First-principles data

CaLaPd (P2₁/c, no. 14) | r2SCAN | average Bader volume per Ca atom 19.7 Å³ | average Bader volume per La atom 38.3 Å³ | average Bader volume per Pd atom 35.6 Å³
BrReTh (P3̄m1, no. 164) | r2SCAN+rVV10 | average Bader volume per Th atom 23.2 Å³ | average Bader volume per Re atom 23.6 Å³ | average Bader volume per Br atom 37.7 Å³
CuLa₂Ni₃P₄ (P4̄m2, no. 115) | r2SCAN | average Bader volume per La atom 19.3 Å³ | average Bader volume per Ni atom 12.1 Å³ | average Bader volume per Cu atom 12.1 Å³ | average Bader volume per P atom 17.5 Å³
RuScSi₂Y (I4̄m2, no. 119) | r2SCAN | average Bader volume per Y atom 15.5 Å³ | average Bader volume per Sc atom 10.3 Å³ | average Bader volume per Ru atom 22.8 Å³ | average Bader volume per Si atom 20.9 Å³
Co₃Fe₃Ni₂ (Immm, no. 71) | r2SCAN | average Bader volume per Fe atom 10.7 Å³ | average Bader volume per Co atom 11.6 Å³ | average Bader volume per Ni atom 11.4 Å³
AlTa4Te6Se2 (Imm2) | r2SCAN+rVV10 | average Bader volume per Al atom 8.3 Å³ | average Bader volume per Ta atom 15.7 Å³ | average Bader volume per Te atom 34.7 Å³ | average Bader volume per Se atom 28.0 Å³
Bi₂RuTi₄ (I4/mcm, no. 140) | r2SCAN | average Bader volume per Ti atom 12.6 Å³ | average Bader volume per Ru atom 22.6 Å³ | average Bader volume per Bi atom 35.6 Å³
Sr17Ta10S42 (P1) | r2SCAN+rVV10 | average Bader volume per Sr atom 18.9 Å³ | average Bader volume per Ta atom 13.3 Å³ | average Bader volume per S atom 31.3 Å³
C₂₆H₂₄CoN₂O₁₂ (P1̄, no. 2) | r2SCAN+rVV10 | average Bader volume per N atom 13.2 Å³ | average Bader volume per H atom 4.2 Å³ | average Bader volume per Co atom 9.1 Å³ | average Bader volume per C atom 9.6 Å³ | average Bader volume per O atom 16.8 Å³
Ga₄Ir₃Pt (P4/mmm, no. 123) | r2SCAN | average Bader volume per Ir atom 17.9 Å³ | average Bader volume per Pt atom 18.8 Å³ | average Bader volume per Ga atom 10.2 Å³
CePu₃S₈Tl₄ (R3̄m, no. 166) | r2SCAN+rVV10 | average Bader volume per Tl atom 30.5 Å³ | average Bader volume per Ce atom 20.2 Å³ | average Bader volume per Pu atom 20.6 Å³ | average Bader volume per S atom 28.9 Å³
BiI₃P₂Sr₆ (C2/m, no. 12) | r2SCAN+rVV10 | average Bader volume per Sr atom 21.3 Å³ | average Bader volume per Bi atom 56.3 Å³ | average Bader volume per P atom 44.8 Å³ | average Bader volume per I atom 53.6 Å³
Ag₂Au₃ (I4/mmm, no. 139) | r2SCAN | average Bader volume per Ag atom 15.7 Å³ | average Bader volume per Au atom 18.5 Å³
La3Ni7Ru2 (R-3m) | r2SCAN | average Bader volume per La atom 19.4 Å³ | average Bader volume per Ni atom 13.8 Å³ | average Bader volume per Ru atom 16.2 Å³
CaH₈Mg₂Ru (P3̄m1, no. 164) | r2SCAN | average Bader volume per Ca atom 14.0 Å³ | average Bader volume per Mg atom 5.6 Å³ | average Bader volume per Ru atom 17.5 Å³ | average Bader volume per H atom 8.9 Å³
cubic Laves phase Mn₂U | r2SCAN | average Bader volume per U atom 21.4 Å³ | average Bader volume per Mn atom 13.7 Å³